{"compound": "ReIrB2", "space_group": "Imm2", "method": "DFT-r2SCAN", "shear modulus μ [GPa]": 193, "elastic modulus [GPa]": 490}
{"compound": "C11b FeAl2", "method": "DFT-r2SCAN", "shear modulus μ [GPa]": 120, "elastic modulus [GPa]": 274}
{"compound": "MnFe3(PO4)4", "space_group": "Pm", "method": "r²SCAN+U", "shear modulus μ [GPa]": 50.5, "elastic modulus [GPa]": 118, "negative ratio of transverse to axial strain": 0.17, "mass density [g/cm³]": 3.64, "inverse volume compressibility [GPa]": 59.4, "universal anisotropy index A^U": 0.49}
{"compound": "SrCaZn2Si2", "space_group": "P-3m1", "method": "DFT-r2SCAN", "shear modulus μ [GPa]": 46.2, "elastic modulus [GPa]": 109, "negative ratio of transverse to axial strain": 0.18, "mass density [g/cm³]": 3.89, "inverse volume compressibility [GPa]": 54.8, "universal anisotropy index A^U": 0.65}
{"compound": "BaS2", "space_group": "C2/c", "method": "r²SCAN+rVV10", "shear modulus μ [GPa]": 14, "elastic modulus [GPa]": 38}
{"compound": "Ag2CuFeF7", "space_group": "C2/c", "method": "r²SCAN+U", "shear modulus μ [GPa]": 22.5, "elastic modulus [GPa]": 61.1, "negative ratio of transverse to axial strain": 0.36, "mass density [g/cm³]": 5.29, "inverse volume compressibility [GPa]": 68.6, "universal anisotropy index A^U": 0.57}
{"compound": "TiVPbC", "space_group": "P-3m1", "method": "DFT-r2SCAN", "shear modulus μ [GPa]": 72, "elastic modulus [GPa]": 181}
{"compound": "Pd3B", "space_group": "Pnma", "method": "DFT-r2SCAN", "shear modulus μ [GPa]": 56, "elastic modulus [GPa]": 154}
{"compound": "BaZn(CO3)F2", "space_group": "P63/m", "method": "DFT-r2SCAN", "shear modulus μ [GPa]": 35, "elastic modulus [GPa]": 90}
{"compound": "cubic perovskite BaNbO3", "space_group": "Pm-3m", "method": "DFT-PBEsol", "shear modulus μ [GPa]": 98, "elastic modulus [GPa]": 251}
{"compound": "Rh2UO6", "space_group": "P42/mnm", "method": "DFT-r2SCAN", "shear modulus μ [GPa]": 66, "elastic modulus [GPa]": 180}
{"compound": "Ba4SnSb", "space_group": "I41/amd", "method": "DFT-r2SCAN", "shear modulus μ [GPa]": 10.6, "elastic modulus [GPa]": 27.5, "negative ratio of transverse to axial strain": 0.30, "mass density [g/cm³]": 4.53, "inverse volume compressibility [GPa]": 23.3, "universal anisotropy index A^U": 0.93}
{"compound": "Ba3SnS4", "space_group": "Pmm2", "method": "r²SCAN+rVV10", "shear modulus μ [GPa]": 16.0, "elastic modulus [GPa]": 42.0, "negative ratio of transverse to axial strain": 0.32, "mass density [g/cm³]": 4.45, "inverse volume compressibility [GPa]": 35.9, "universal anisotropy index A^U": 3.9}
{"compound": "Ti4TaRu5", "space_group": "P4/mmm", "method": "DFT-r2SCAN", "shear modulus μ [GPa]": 116, "elastic modulus [GPa]": 299, "negative ratio of transverse to axial strain": 0.29, "mass density [g/cm³]": 9.94, "inverse volume compressibility [GPa]": 237, "universal anisotropy index A^U": 0.26}
{"compound": "Sr6GaN5", "space_group": "P63/mcm", "method": "DFT-r2SCAN", "shear modulus μ [GPa]": 31.2, "elastic modulus [GPa]": 81.0, "negative ratio of transverse to axial strain": 0.30, "mass density [g/cm³]": 4.42, "inverse volume compressibility [GPa]": 66.5, "universal anisotropy index A^U": 0.84}
{"compound": "Tl2Ba2O5", "space_group": "Pnma", "method": "DFT-r2SCAN", "shear modulus μ [GPa]": 29.5, "elastic modulus [GPa]": 78.7, "negative ratio of transverse to axial strain": 0.33, "mass density [g/cm³]": 7.67, "inverse volume compressibility [GPa]": 78.7, "universal anisotropy index A^U": 0.06}
{"compound": "NbMnBe2", "space_group": "R-3m", "method": "DFT-r2SCAN", "shear modulus μ [GPa]": 93, "elastic modulus [GPa]": 227}
{"compound": "HfTaSe4", "space_group": "P3m1", "method": "r²SCAN+rVV10", "shear modulus μ [GPa]": 22, "elastic modulus [GPa]": 56}
{"compound": "Ba(N3)Cl", "space_group": "P21/m", "method": "DFT-r2SCAN", "shear modulus μ [GPa]": 19.2, "elastic modulus [GPa]": 49.4, "negative ratio of transverse to axial strain": 0.29, "mass density [g/cm³]": 3.67, "inverse volume compressibility [GPa]": 37.5, "universal anisotropy index A^U": 0.63}
{"compound": "famatinite Cu3SbS4", "space_group": "I-42m", "lab value": "density 4.69 g/cm³ (famatinite, 299 K, X-ray cell volume)", "method": "DFT-r2SCAN", "shear modulus μ [GPa]": 30.1, "elastic modulus [GPa]": 79.9, "negative ratio of transverse to axial strain": 0.33, "mass density [g/cm³]": 4.72, "inverse volume compressibility [GPa]": 76.9, "universal anisotropy index A^U": 0.84}
{"compound": "Mg3Au4Al4", "space_group": "Immm", "method": "DFT-r2SCAN", "shear modulus μ [GPa]": 25.3, "elastic modulus [GPa]": 69.6, "negative ratio of transverse to axial strain": 0.38, "mass density [g/cm³]": 7.93, "inverse volume compressibility [GPa]": 95.1, "universal anisotropy index A^U": 1.2}
{"compound": "CoRhS4", "space_group": "P21/c", "method": "DFT-r2SCAN", "shear modulus μ [GPa]": 78.1, "elastic modulus [GPa]": 194, "negative ratio of transverse to axial strain": 0.24, "mass density [g/cm³]": 5.34, "inverse volume compressibility [GPa]": 125, "universal anisotropy index A^U": 0.09}
{"compound": "V7S13", "space_group": "R3", "method": "DFT-r2SCAN", "shear modulus μ [GPa]": 35, "elastic modulus [GPa]": 85}
{"compound": "La4Ag3Ga", "space_group": "P4/mmm", "method": "DFT-r2SCAN", "shear modulus μ [GPa]": 18.9, "elastic modulus [GPa]": 50.9, "negative ratio of transverse to axial strain": 0.34, "mass density [g/cm³]": 7.15, "inverse volume compressibility [GPa]": 54.4, "universal anisotropy index A^U": 0.69}
{"compound": "TlRe3S4Cl2", "space_group": "P-1", "method": "r²SCAN+rVV10", "shear modulus μ [GPa]": 15.9, "elastic modulus [GPa]": 39.7, "negative ratio of transverse to axial strain": 0.25, "mass density [g/cm³]": 7.12, "inverse volume compressibility [GPa]": 22.9, "universal anisotropy index A^U": 2.0}
{"compound": "double perovskite barium yttrium tantalate", "space_group": "Fm-3m", "method": "DFT-r2SCAN", "shear modulus μ [GPa]": 88, "elastic modulus [GPa]": 221}
{"compound": "CaLaRu2Ge2", "space_group": "P4mm", "method": "DFT-r2SCAN", "shear modulus μ [GPa]": 43.3, "elastic modulus [GPa]": 109, "negative ratio of transverse to axial strain": 0.26, "mass density [g/cm³]": 6.81, "inverse volume compressibility [GPa]": 70.1, "universal anisotropy index A^U": 1.1}
{"compound": "AlTaS4", "space_group": "P2/m", "method": "r²SCAN+rVV10", "shear modulus μ [GPa]": 21.3, "elastic modulus [GPa]": 54.3, "negative ratio of transverse to axial strain": 0.27, "mass density [g/cm³]": 4.56, "inverse volume compressibility [GPa]": 29.8, "universal anisotropy index A^U": 10}
{"compound": "C5H4BrNO", "space_group": "Pna21", "method": "r²SCAN+rVV10", "shear modulus μ [GPa]": 5.9, "elastic modulus [GPa]": 15.6, "negative ratio of transverse to axial strain": 0.32, "mass density [g/cm³]": 2.08, "inverse volume compressibility [GPa]": 12.1, "universal anisotropy index A^U": 7.5}
{"compound": "Sr3GeS4", "space_group": "Pmm2", "method": "r²SCAN+rVV10", "shear modulus μ [GPa]": 30.0, "elastic modulus [GPa]": 75.1, "negative ratio of transverse to axial strain": 0.25, "mass density [g/cm³]": 3.72, "inverse volume compressibility [GPa]": 50.9, "universal anisotropy index A^U": 0.98}
{"compound": "ScMnAsO", "space_group": "P4/nmm", "method": "DFT-r2SCAN", "shear modulus μ [GPa]": 25.1, "elastic modulus [GPa]": 68.5, "negative ratio of transverse to axial strain": 0.37, "mass density [g/cm³]": 5.14, "inverse volume compressibility [GPa]": 83.8, "universal anisotropy index A^U": 7.5}
{"compound": "Tl2Mg3PdO8", "space_group": "R-3m", "method": "DFT-r2SCAN", "shear modulus μ [GPa]": 45, "elastic modulus [GPa]": 122}